Computed values

When Al3Sc(111) on TiSi2(111) (C49 structure) is calculated with r²SCAN+rVV10, the work of separation W_sep is 2.19 J m⁻², the W_adh (upper limit 2 × metal surface energy) is 2.19 J m⁻², the contact angle θ is 63 deg and the interlayer distance at the interface is 1.85 Å.